First-principles data

- La5NO2S4 (C2/m): r2SCAN + spin-orbit coupling conductivity-to-relaxation-time ratio (undoped, most conductive direction, 900 K) 0.00035 ×10¹⁸ per Ω m s, second-largest eigenvalue of the σ/τ tensor at zero doping and 900 K 4.8e-05 ×10¹⁸ per Ω m s, undoped conductivity-to-relaxation-time ratio in the third most conductive principal direction at 900 K 1.7e-05 ×10¹⁸ per Ω m s
- AgInTe3Zn (Cm): r2SCAN + spin-orbit coupling (remark: The undoped crystal's own electrons and holes change the coefficient by 10 μV/K or more up to 10¹⁸ per cm³ at 600 K and up to 10¹⁹ at 900 K, and the second set's often at heavier doping and lower temperature too. Those values hang on the gap, and on giving electrons and holes the same relaxation time. r2SCAN usually makes a gap too narrow. HSE06 gives these bands a gap of 0.87 eV) undoped conductivity-to-relaxation-time ratio in the third most conductive principal direction at 300 K 5.7e-05 ×10¹⁸ per Ω m s, undoped conductivity-to-relaxation-time ratio in the third most conductive principal direction at 600 K 0.019 ×10¹⁸ per Ω m s, undoped conductivity-to-relaxation-time ratio in the third most conductive principal direction at 900 K 0.16 ×10¹⁸ per Ω m s
- As4Ba2Ga2Sr (C2/m): r2SCAN + spin-orbit coupling (remark: The undoped crystal's own electrons and holes change the coefficient by 10 μV/K or more up to 10¹⁹ per cm³ at 300 K, up to 10²⁰ at 600 K and up to 10²⁰ at 900 K, and the second set's often at heavier doping and lower temperature too. Those values, of which some even have their sign reversed, hang on the gap, and on giving electrons and holes the same relaxation time. r2SCAN usually makes a gap too narrow. HSE06 gives these bands a gap of 0.44 eV) conductivity-to-relaxation-time ratio (undoped, most conductive direction, 300 K) 0.23 ×10¹⁸ per Ω m s, conductivity-to-relaxation-time ratio (undoped, most conductive direction, 600 K) 3.3 ×10¹⁸ per Ω m s, conductivity-to-relaxation-time ratio (undoped, most conductive direction, 900 K) 10 ×10¹⁸ per Ω m s, second-largest eigenvalue of the σ/τ tensor at zero doping and 300 K 0.11 ×10¹⁸ per Ω m s, second-largest eigenvalue of the σ/τ tensor at zero doping and 600 K 1.3 ×10¹⁸ per Ω m s, second-largest eigenvalue of the σ/τ tensor at zero doping and 900 K 3.2 ×10¹⁸ per Ω m s
- HgMgSe2 (Cm): r2SCAN + spin-orbit coupling (remark: The undoped crystal's own electrons and holes change the coefficient by 10 μV/K or more up to 10¹⁸ per cm³ at 900 K, and the second set's often at heavier doping and lower temperature too. Those values hang on the gap, and on giving electrons and holes the same relaxation time. r2SCAN usually makes a gap too narrow. HSE06 gives these bands a gap of 1.43 eV) conductivity-to-relaxation-time ratio (undoped, most conductive direction, 600 K) 0.00030 ×10¹⁸ per Ω m s, conductivity-to-relaxation-time ratio (undoped, most conductive direction, 900 K) 0.015 ×10¹⁸ per Ω m s, second-largest eigenvalue of the σ/τ tensor at zero doping and 600 K 0.00022 ×10¹⁸ per Ω m s, second-largest eigenvalue of the σ/τ tensor at zero doping and 900 K 0.011 ×10¹⁸ per Ω m s, undoped conductivity-to-relaxation-time ratio in the third most conductive principal direction at 600 K 0.00021 ×10¹⁸ per Ω m s, undoped conductivity-to-relaxation-time ratio in the third most conductive principal direction at 900 K 0.010 ×10¹⁸ per Ω m s